Calculated properties

According to SevenNet-0 (machine-learned potential), Sc<sub>3</sub>C (#167) has a ΔH<sub>f</sub> of -0.48 eV/atom. At the DFT-PBEsol level, In<sub>2</sub>PdPtLa (#129) shows a mass density of 10.10 g/cm³, an average nearest-neighbour interatomic distance of 2.795 angstrom, an a-axis lattice constant of 4.261 angstrom, a cell length c of 12.13 angstrom and a mean distance between the In site and its first-shell neighbors of 2.720 angstrom. At the rev-vdW-DF2 level, a free-standing 2D crystal of VMoS<sub>4</sub> (#12) (layer number N = 1) shows a cleaving energy of 0.43 J/m^2. According to DFT-HSE06, rhombohedral TiAlO₃ (R3m) has a ΔH<sub>f</sub> of -2.76 eV/atom.